Calculated properties

Crystal  Symmetry  Functional  Result
InGaO₃(0001) (P6₃/mmc) on top of Ba₃P₂O₈(0001) (R-3m)  -  r²SCAN+rVV10  work of separation 0.274 J/m²; shortest distance across 3.00 Å; interface dipole 1.53 eV
cesium rubidium europium fluoride Cs₂RbEuF₆  #14  DFT-r2SCAN  distance to the next valence band of its spin 0.00 eV; distance to the valence top of the other spin 1.98 eV